First-principles data

H2As2ZrO6 (space group P-3m1) by r²SCANh -> calculated bandgap energy 5.78 eV
TaMo$_{2}$ (space group P$\bar{3}$m1) by r²SCAN -> calculated bandgap energy 0.00 eV
Cs$_{3}$Ag$_{2}$PuCl$_{8}$ (space group C2/m) by r²SCAN+U -> E$_{f}$ -1.83 eV per atom
Sr$_{4}$Al$_{6}$O$_{12}$Te sodalite, holes by r²SCAN+SOC (remark: The holes are so heavy that they may hop rather than move in bands, which the calculation assumes) -> maximum power factor divided by relaxation time at 300 K 6.9 ×10¹⁰ W/(m K² s), maximum power factor divided by relaxation time at 600 K 5.2 ×10¹⁰ W/(m K² s), maximum power factor divided by relaxation time at 900 K 3.8 ×10¹⁰ W/(m K² s)